Cs$_2$Y$_2$NpSe$_6$ (space group C2/m)
functional: r2SCAN+rVV10
electron occupation of the 4p subshell per selenium atom: 4.7
DOS-weighted average of E − E$_{VBM}$ over occupied Se 4p states: -1.50 eV

Li$_3$V(HPO$_4$)(PO$_4$)(OH) (space group C2/m)
functional: r2SCAN+U
electron occupation of the 2p subshell per oxygen atom: 5.1
DOS-weighted average of E − E$_{VBM}$ over occupied O 2p states: -4.52 eV

C$_{10}$H$_{12}$CdN$_2$O$_8$S$_2$ (space group P2$_1$/c)
functional: r2SCAN+rVV10
electron occupation of the 2p subshell per carbon atom: 2.8
DOS-weighted average of E − E$_{VBM}$ over occupied C 2p states: -4.39 eV
electron occupation of the 2p subshell per oxygen atom: 4.9
DOS-weighted average of E − E$_{VBM}$ over occupied O 2p states: -2.85 eV
electron occupation of the 3p subshell per sulfur atom: 1.5
DOS-weighted average of E − E$_{VBM}$ over occupied S 3p states: -6.37 eV

Rb$_5$PtO$_2$Se (space group P4/mmm)
functional: r2SCAN+rVV10
electron occupation of the 4p subshell per rubidium atom: 6.0
DOS-weighted average of E − E$_{VBM}$ over occupied Rb 4p states: -12.21 eV
electron occupation of the 5d subshell per platinum atom: 8.6
DOS-weighted average of E − E$_{VBM}$ over occupied Pt 5d states: -2.78 eV
electron occupation of the 2p subshell per oxygen atom: 5.1
DOS-weighted average of E − E$_{VBM}$ over occupied O 2p states: -3.44 eV

MgGa (space group P4/mmm)
functional: r2SCAN
electron occupation of the 4s subshell per gallium atom: 1.5
mean energy of the filled gallium 4s states measured from the Fermi level: -6.04 eV
electron occupation of the 4p subshell per gallium atom: 2.8
mean energy of the filled gallium 4p states measured from the Fermi level: -3.10 eV

HfTi$_2$Ga (space group P4/mmm)
functional: r2SCAN
electron occupation of the 5d subshell per hafnium atom: 3.2
mean energy of the filled hafnium 5d states measured from the Fermi level: -1.81 eV
electron occupation of the 3d subshell per titanium atom: 2.9
mean energy of the filled titanium 3d states measured from the Fermi level: -1.31 eV
electron occupation of the 4s subshell per gallium atom: 1.1
mean energy of the filled gallium 4s states measured from the Fermi level: -7.09 eV

GaTeI (space group P2$_1$/c)
functional: r2SCAN+rVV10
electron occupation of the 4s subshell per gallium atom: 1.1
DOS-weighted average of E − E$_{VBM}$ over occupied Ga 4s states: -6.50 eV
electron occupation of the 4p subshell per gallium atom: 1.8
electron occupation of the 5s subshell per tellurium atom: 1.7
DOS-weighted average of E − E$_{VBM}$ over occupied Te 5s states: -10.48 eV
electron occupation of the 5p subshell per tellurium atom: 4.1

La4Sn2Sb (space group I-42d)
functional: r2SCAN
electron occupation of the 5p subshell per tin atom: 3.0
mean energy of the filled tin 5p states measured from the Fermi level: -1.58 eV
electron occupation of the 5s subshell per antimony atom: 1.5
mean energy of the filled antimony 5s states measured from the Fermi level: -9.31 eV
electron occupation of the 5p subshell per antimony atom: 3.7
mean energy of the filled antimony 5p states measured from the Fermi level: -2.59 eV

C$_{15}$H$_{10}$O$_3$ (space group Cc)
functional: r2SCAN+rVV10
electron occupation of the 2p subshell per carbon atom: 2.7
DOS-weighted average of E − E$_{VBM}$ over occupied C 2p states: -5.24 eV
electron occupation of the 1s subshell per hydrogen atom: 0.7
DOS-weighted average of E − E$_{VBM}$ over occupied H 1s states: -6.31 eV
electron occupation of the 2p subshell per oxygen atom: 4.4
DOS-weighted average of E − E$_{VBM}$ over occupied O 2p states: -4.59 eV

Cs$_2$TiBr$_4$Cl$_2$ (space group C2/m)
functional: r2SCAN+rVV10
electron occupation of the 5p subshell per cesium atom: 6.0
DOS-weighted average of E − E$_{VBM}$ over occupied Cs 5p states: -6.55 eV
electron occupation of the 3d subshell per titanium atom: 2.5
electron occupation of the 4p subshell per bromine atom: 5.5
DOS-weighted average of E − E$_{VBM}$ over occupied Br 4p states: -1.38 eV
electron occupation of the 3p subshell per chlorine atom: 5.5

NaGaS$_3$ (space group P2$_1$)
functional: r2SCAN
electron occupation of the 4s subshell per gallium atom: 1.0
DOS-weighted average of E − E$_{VBM}$ over occupied Ga 4s states: -7.63 eV
electron occupation of the 4p subshell per gallium atom: 1.7
electron occupation of the 3p subshell per sulfur atom: 4.6
DOS-weighted average of E − E$_{VBM}$ over occupied S 3p states: -2.67 eV

Dy4Po3S4 (space group C2/m)
functional: r2SCAN+rVV10
electron occupation of the 5d subshell per dysprosium atom: 1.9
electron occupation of the 6p subshell per polonium atom: 4.3
DOS-weighted average of E − E$_{VBM}$ over occupied Po 6p states: -1.90 eV
electron occupation of the 3p subshell per sulfur atom: 4.7
DOS-weighted average of E − E$_{VBM}$ over occupied S 3p states: -2.78 eV

ScTaCo4 (space group F-43m)
functional: r2SCAN
electron occupation of the 3d subshell per scandium atom: 2.0
mean energy of the filled scandium 3d states measured from the Fermi level: -2.49 eV
electron occupation of the 5d subshell per tantalum atom: 4.1
mean energy of the filled tantalum 5d states measured from the Fermi level: -2.76 eV
electron occupation of the 3d subshell per cobalt atom: 7.8
mean energy of the filled cobalt 3d states measured from the Fermi level: -2.60 eV

PdIn$_4$ (space group I4/mmm)
functional: r2SCAN
electron occupation of the 4d subshell per palladium atom: 9.3
mean energy of the filled palladium 4d states measured from the Fermi level: -3.48 eV
electron occupation of the 5s subshell per indium atom: 1.1
mean energy of the filled indium 5s states measured from the Fermi level: -5.32 eV
electron occupation of the 5p subshell per indium atom: 1.9
mean energy of the filled indium 5p states measured from the Fermi level: -2.97 eV

La$_2$MgSn$_9$ (space group P4/mmm)
functional: r2SCAN
electron occupation of the 5p subshell per tin atom: 2.5
mean energy of the filled tin 5p states measured from the Fermi level: -2.97 eV

Sr6Fe5O15 (space group P1)
functional: r2SCAN+U
electron occupation of the 3d subshell per iron atom: 5.7
DOS-weighted average of E − E$_{VBM}$ over occupied Fe 3d states: -5.75 eV
electron occupation of the 2p subshell per oxygen atom: 5.1
DOS-weighted average of E − E$_{VBM}$ over occupied O 2p states: -2.61 eV